First-principles data

Task: estimate the PET-MAD-S 1.6+D3(BJ) (machine-learned potential) result for Bi2S3 (P21/c).
Answer: cell volume 513.4 Å³ and number of atoms in the cell 20

Q: What does PET-MAD-S 1.6 (machine-learned potential) give for BaCa2Si4SrZn4 (C2/m, no. 12)?
A: The cell volume is 555.6 Å³, the number of formula units Z is 2 and the volume per atom is 23.15 Å³.